DFT results

| compound | space group | functional | remark | result |
|---|---|---|---|---|
| Sb2F7 | P21/m | r²SCAN+rVV10 | - | energy above hull 0.0 meV/atom; cohesive energy 3.83 eV/atom; density 4.70 g/cm³; formation energy with spin-orbit coupling -2.511 eV/atom |
| Ba₃Cu₂Er₂O₁₀Pt | No. 12 | r²SCAN | 4f levels left out | energy above hull 0.0 meV/atom; density 7.99 g/cm³; net moment without 4f moments 0.00 μB per formula unit; formation energy with spin-orbit coupling -2.434 eV/atom |